Formula & Symmetry & Case & Theory & Vibrational entropy at 77 K from SCPH with an r2SCAN-corrected machine-learning potential [J/(mol K)] \\
\hline
A15 Nb3Al & Pm-3n & temperature: 77 & self-consistent phonons (a learned potential corrected by r2SCAN, on DFT's structure as the potential relaxed it when warm) & 32.0 \\